DFT results

r2SCAN with HSE06 band edges predicts that Ga on In's site in Ag2InGaS4 (I-4) (in the growth that favours it most) has an E$_{form}$ (E$_{F}$ at midgap) of 0.08 eV. r2SCAN shifted to the HSE06 gap gives AmBa$_{2}$O$_{6}$Sb (R$\bar{3}$, rhombohedral) a direct absorption edge (α = 1 μm⁻¹) of 2.79 eV, a calculated absorption threshold measured from the band-gap energy of 0.08 eV, a direct absorption edge (α = 10 μm⁻¹) of 3.21 eV, a direct optical absorption coefficient α at λ = 589 nm of 0.00 per μm and an ideal solar cell efficiency η (thickness L = 0.5 μm, direct absorption) of 6.8 %. r2SCAN meta-GGA gives Co$_{2}$La$_{4}$Ni$_{5}$ (P2/m, monoclinic) an electronic DOS at the Fermi energy of 0.54 per eV per atom. r2SCAN+rVV10 predicts that Gd5CoSb2 (Pnma) has a cobalt site moment of -1.31 Bohr magnetons and an antimony site moment of -0.09 Bohr magnetons. r2SCAN meta-GGA predicts that Li$_{2}$O$_{3}$Ti$_{2}$ (R$\bar{3}$m, rhombohedral) has an average volume per atom of 8.7 Å³/atom. r2SCAN meta-GGA gives Al$_{2}$InP$_{3}$ (P6$_{3}$22, hexagonal) (biaxially strained by -1.2% in the (10$\bar{1}$0) plane) a lowest zone-centre optic mode frequency (negative when imaginary) of -42.92 1/cm. r2SCAN+rVV10 gives Fm-3m ErAs(100) on P63/mmc WS2(0001) (remark: this method failed a lab check: work of separation) an ideal work of separation (W$_{sep}$) of 0.39 J m-2. r2SCAN+U+rVV10 gives a CuGeO$_{3}$(100) slab (Pmmn, orthorhombic) a surface energy of 0.30 J m-2. r2SCAN+rVV10 gives AlGa$_{2}$Te$_{3}$ (C2/m, monoclinic) an electric field gradient (EFG) V$_{zz}$ at aluminum nuclei of -3.43 ×10²¹ V/m², a η of the EFG at Al of 0.07, an unsigned quadrupole coupling constant (QCC) of Al of 12.2 MHz and a position of the highest-frequency peak in the aluminum NQR spectrum of 3.64 MHz. r2SCAN meta-GGA gives CaCu$_{3}$O$_{4}$ (Pm$\bar{3}$n, cubic) (at a temperature of 300 K) a phonon frequency at which cumulative κ$_{lat}$ reaches 50% of the total of 92 1/cm and a phonon frequency at which cumulative κ$_{lat}$ reaches 90% of the total of 231 1/cm. HSE06 hybrid DFT gives Na3HgRu4O12 (R3) a net spin moment of 0.05 μ_B/atom. r2SCAN meta-GGA gives NbRh5Zn2 (I4/mmm) an electric field gradient (EFG) V$_{zz}$ at niobium nuclei of -1.59 ×10²¹ V/m², a η of the EFG at Nb of 0.00, an unsigned quadrupole coupling constant (QCC) of Nb of 12.3 MHz, a position of the highest-frequency peak in the niobium NQR spectrum of 2.05 MHz, an electric field gradient (EFG) V$_{zz}$ at zinc nuclei of -0.95 ×10²¹ V/m² and a η of the EFG at Zn of 0.00. r2SCAN+rVV10 predicts that the fcc Al(100)/monoclinic Al$_{2}$O$_{3}$(100) interface has a d$_{min}$ (film–substrate) of 2.98 Å and an interfacial dipole energy of 0.778 eV. r2SCAN meta-GGA gives a neutral Si vacancy in Heusler Co2MnSi (Fm-3m) (Si-rich) (remark: ends as Co on Si's site beside a vacancy of Co) an energy of formation with atoms fixed at their unrelaxed positions of 5.02 eV and a Δμ$_{tot}$ of 2 Bohr magnetons. r2SCAN meta-GGA gives AlMg$_{2}$O$_{6}$Sb (R3, rhombohedral) a max. EO coefficient r$_{ij}$ of 1.26 pm/V, a max. electro-optic FOM (n³r) of 7.84 pm/V and a maximum electro-optic figure of merit n³r/ε (ε along the field) of 0.67 pm/V. r2SCAN, of the electrons alone, at long wavelengths predicts that Li$_{2}$MgO$_{4}$Ti (Pmn2$_{1}$, orthorhombic) has a birefringence Δn of 0.061 and a refractive index n of 1.762. r2SCAN meta-GGA gives AlGa$_{2}$Sc$_{2}$ (P4/mbm, tetragonal) a bandwidth of hyperbolic dispersion of 0.00 eV and an average interband ε₂ between 800 and 2500 nm of 33. DFT (PBEsol) predicts that the point defect V$_\text{Sb}$[0] (5-fold site) in a sheet of BiGaSb$_{2}$Se$_{6}$ (cell size N$_{atoms}$ = 20) (remark: doubtful) has an E$_{vac}$ − E$_{VBM}$ of 5.39 eV. r2SCAN meta-GGA predicts that CaS$_{4}$Y$_{2}$ (Pnma, orthorhombic) has a bulk modulus B$_{0}$ of 61 GPa. r2SCAN+rVV10 predicts that Cl$_{2}$Cs$_{2}$I$_{4}$Zr (C2/m, monoclinic) has a Zr–Cl nearest-neighbor distance of 2.44 Å, a Zr–I nearest-neighbor distance of 2.88 Å and a Cs–Cl nearest-neighbor distance of 3.56 Å. r2SCAN meta-GGA predicts that monoclinic AlNbO$_{4}$ has a u$_{rms}$(O) along a at 298 K of 0.078 Å, an RMS atomic displacement (O, b axis, 298 K) of 0.078 Å and an O c-axis RMS displacement at 298 K of 0.080 Å. HSE06 hybrid DFT predicts that AuBaGa$_{2}$Zn (Imm2, orthorhombic) has an average volume per atom of 22.7 Å³/atom. r2SCAN meta-GGA predicts that Rb3Pb4F12 (Im-3) has a number of electrons in occupied 2p states per F atom of 5.6 and a band center ε_2p − E$_{F}$ of occupied F states of -3.33 eV. r2SCAN+rVV10 gives K$_{2}$PbPuSe$_{4}$ (P2/m, monoclinic) an electron effective mass along the b axis of 3.0 m_e and a conduction-band effective mass along c of 15 m_e.